Calculated properties

Within r2SCAN+rVV10, C7H12ClO6P in P-1, triclinic is found to have a formation energy of -0.6 eV/atom.
TiV2Ru5B2 in P4/mbm, tetragonal was studied in DFT-r2SCAN, where its formation energy equals -0.5 eV/atom.
Within DFT-r2SCAN, BaCu2F8 in C2, monoclinic is found to have a formation energy of -2.3 eV/atom.
Within DFT-HSE06, La3Bi2Te in P-3m1, trigonal (remark: doubtful: it includes the strain energy of another functional's geometry) is found to have a formation energy of -1.5 eV/atom.